DFT results

hybrid DFT (HSE06) gives 4H-SiC(0001)/TiC(111) heterointerface with As atoms occupying Si sites (impurity sheet density 3.05×10¹⁴ cm⁻²) (remark: the reference site may not be converged; a lone dopant may differ; an idealized interface; the same calculation in r2SCAN failed its lab check on Si and Ge) a ΔE_seg from 4H-SiC of -2.10 eV.
DFT (r2SCAN) predicts that Sn on the shared Ge/Si sublattice at the interface of NiSi₀.₅Ge₀.₅(010) with Si₀.₅Ge₀.₅(001) (impurity sheet density 1.62×10¹⁴ cm⁻²) (remark: an idealized interface; this method failed its lab check) has an interface segregation energy with respect to a bulk-like site in Si₀.₅Ge₀.₅ of -0.37 eV, an interface segregation energy with respect to a bulk-like site in NiSi₀.₅Ge₀.₅ of -0.35 eV, a site-energy difference ΔE (NiSi₀.₅Ge₀.₅ interior − Si₀.₅Ge₀.₅ interior) of -0.01 eV and an n-SBH shift relative to the undoped interface of -0.03 eV.
DFT (r2SCAN) predicts that interstitial hydrogen impurity at the interface between Pd(001) and GaAs(001) (impurity sheet density 0.78×10¹⁴ cm⁻²) (remark: an idealized interface; this method failed its lab check on Si and Ge) has an interface segregation energy with respect to a bulk-like site in GaAs of -2.04 eV, an interface segregation energy E_seg with respect to bulk Pd of -0.19 eV and an n-SBH shift relative to the undoped interface of 0.00 eV.
DFT (r2SCAN) predicts that Bi in place of As at the interface of AlAs on GaAs(001) (0.78×10¹⁴ per cm²) has an interface segregation energy with respect to a bulk-like site in GaAs of 0.00 eV, an interface segregation energy with respect to a bulk-like site in AlAs of -0.38 eV and a band offset shift (AlAs − GaAs) of 0.00 eV.
hybrid DFT (HSE06) predicts that molybdenum impurity on the Ti site at the C49 TiSi₂(010)/Si(001) interface (impurity sheet density 1.69×10¹⁴ cm⁻²) (remark: the contact is strongly strained; an idealized interface; the same calculation in r2SCAN failed its lab check) has an E_seg (bulk C49-TiSi₂ → interface) of -0.88 eV.
hybrid DFT (HSE06) predicts that Se in place of As at the interface of Al0.5Ga0.5As on GaAs(001) (1.56×10¹⁴ per cm²) has an interface segregation energy with respect to a bulk-like site in GaAs of -0.07 eV, an interface segregation energy with respect to a bulk-like site in Al₀.₅Ga₀.₅As of 0.02 eV and a site-energy difference ΔE (Al₀.₅Ga₀.₅As interior − GaAs interior) of -0.09 eV.
DFT (r2SCAN) gives S on the shared Ge/Si sublattice at the interface of C49-TiSi₂(010) with Si₀.₅Ge₀.₅(001) (impurity sheet density 0.81×10¹⁴ cm⁻²) (remark: a nearly equal site gives another shift; an idealized interface; this method failed its lab check) an interface segregation energy with respect to a bulk-like site in Si₀.₅Ge₀.₅ of -3.31 eV, an E_seg (bulk C49-TiSi₂ → interface) of -2.48 eV and an n-SBH shift relative to the undoped interface of 0.01 eV.